Simulation summary

With r2SCAN+U, we obtain for Rb2PtNp3O12 [R-3m] a d_NN(Pt–O) of 1.98 Å, a d_NN(Np–O) of 1.99 Å and a d_NN(Rb–O) of 3.29 Å.

With r2SCAN+rVV10, we obtain for EuBiSb [Cmcm] a Sb–Sb nearest-neighbor distance of 3.02 Å, a Bi–Bi nearest-neighbor distance of 3.24 Å and a d_NN(Eu–Sb) of 3.31 Å.

With r²SCAN, we obtain for Pt6Cu5Si [Cmmm] a d_NN(Pt–Si) of 2.52 Å and a d_NN(Pt–Cu) of 2.55 Å.

Calculations on Ti5AuGa2 [I4/mcm] with r²SCAN yield a d_NN(Ti–Ga) of 2.65 Å and a d_NN(Ti–Au) of 2.79 Å.

With r²SCAN, we obtain for Y2CuAl [P4/mmm] a d_NN(Y–Cu) of 3.01 Å and a d_NN(Y–Al) of 3.14 Å.

Calculations on MnNi5Ga2 [I4/mmm] with r²SCAN yield a d_NN(Ni–Ga) of 2.47 Å, a d_NN(Mn–Ni) of 2.52 Å and a Ni–Ni nearest-neighbor distance of 2.52 Å.

With r²SCAN, we obtain for GdPd2Au3 [Imm2] a d_NN(Pd–Au) of 2.69 Å and a d_NN(Gd–Pd) of 3.13 Å.

Calculations on CoZr6Cl15 [Im-3m] with r²SCAN yield a d_NN(Co–Zr) of 2.46 Å and a d_NN(Zr–Cl) of 2.54 Å.

With r²SCAN, we obtain for Pd4PtAg [Fddd] a d_NN(Pd–Pt) of 2.74 Å and a d_NN(Pd–Ag) of 2.77 Å.

Calculations on PbPuRuO6 [P-31c] with r²SCAN yield a d_NN(Ru–O) of 1.96 Å, a d_NN(Pu–O) of 2.13 Å and a d_NN(Pb–O) of 2.53 Å.

With r2SCAN+rVV10, we obtain for Ca2Au2Sb [Immm] an Au–Au nearest-neighbor distance of 2.73 Å, a d_NN(Au–Sb) of 2.94 Å and a d_NN(Ca–Au) of 3.11 Å.

With r²SCAN, we obtain for Cr2MnAuN [Pmm2] a d_NN(Cr–N) of 2.00 Å, a d_NN(Mn–N) of 2.02 Å and a d_NN(Mn–Au) of 2.76 Å.

With r2SCAN+U, we obtain for Ni(VO)2(PO4)2·4H2O [I4/m] a d_NN(H–O) of 0.98 Å, a d_NN(P–O) of 1.54 Å, a d_NN(V–O) of 1.60 Å and a d_NN(Ni–O) of 2.05 Å.

With r2SCAN+rVV10, we obtain for KPu3Cl8 [Pm-3m] a d_NN(Pu–Cl) of 2.95 Å and a d_NN(K–Cl) of 3.05 Å.

Calculations on YNiZn [P-62m] with r²SCAN yield a d_NN(Ni–Zn) of 2.51 Å and a d_NN(Y–Ni) of 2.82 Å.

With r2SCAN+U, we obtain for CsPu3O9 [P-1] a d_NN(Pu–O) of 1.86 Å and a d_NN(Cs–O) of 3.30 Å.